Simulation summary

DFT (PBEsol) run on MoGaO₄ (No. 65) finished: lowest optical phonon at the zone centre (negative if imaginary) = 126.5 cm⁻¹
PET-OMat-S (machine-learned potential) run on Sc₄Sb₂PSe (No. 123) finished: lowest optical phonon at the zone centre (negative if imaginary) = 66.01 cm⁻¹
DFT (PBEsol) run on Al₃Co₂ (No. 164) finished: lowest optical phonon at the zone centre (negative if imaginary) = 203.6 cm⁻¹
HSE06 hybrid DFT run on Pt2CdGa2 (P-3m1) finished: lowest optical phonon at the zone centre (negative if imaginary) = 83.65 cm⁻¹
PET-OMat-S (machine-learned potential) run on ordered MgSe₀.₂₅Te₀.₇₅ (No. 6) finished: lowest optical phonon at the zone centre (negative if imaginary) = 38.66 cm⁻¹
DFT (PBEsol) run on Ni₂AuGa (No. 123), +2.4% (001) biaxial strain, out-of-plane dimension fixed finished: lowest optical phonon at the zone centre (negative if imaginary) = 88.76 cm⁻¹
r2SCAN meta-GGA run on Ga₅N₂As₃ (No. 160), under 6 GPa pressure finished: lowest optical phonon at the zone centre (negative if imaginary) = 45.64 cm⁻¹
DFT (PBEsol) run on CdAl₄Sb₄Se (No. 160) finished: lowest optical phonon at the zone centre (negative if imaginary) = 30.85 cm⁻¹